r²SCAN+rVV10 predicts that RbNaPdSb2 (Cmcm) has an energy above hull of 48 meV/atom, a cohesive energy of 2.90 eV/atom, a states at Fermi level of 0.21 per eV per atom, an unenhanced Sommerfeld coefficient of 2.50 mJ/(mol K²), a density of 5.05 g/cm³ and a formation energy with spin-orbit coupling of -0.496 eV/atom. r2SCAN meta-GGA gives La3SnGe (Fmmm, no. 69) an energy above hull of 105 meV/atom, a cohesive energy of 4.59 eV/atom, a states at Fermi level of 0.24 per eV per atom, an unenhanced Sommerfeld coefficient of 2.90 mJ/(mol K²), a density of 6.68 g/cm³ and a formation energy with spin-orbit coupling of -0.803 eV/atom.